DFT results

CaAl2B2O7 (No. 155), at a pressure of 2 GPa by HSE06+BSE => lowest direct exciton binding energy 1.190 eV, energy of the lowest optically active exciton 5.403 eV, index of refraction n at a wavelength of 589 nm accounting for electron-hole attraction 1.643